Computed values

[PET-MAD-S 1.6 (machine-learned potential)] RaHg2P2 (P-3m1): unit cell volume (Z = 1) = 137.2 Å³
[revPBE] Sr2TaTiO6 (Fm-3m): unit cell volume (Z = 4) = 523.9 Å³
[DFT (PBE)] NiCu2In (No. 216): unit cell volume (16 atoms) = 222.7 Å³
[r2SCAN+U+rVV10] Cu2VO3(PO4) (Cc): unit cell volume (44 atoms) = 525.4 Å³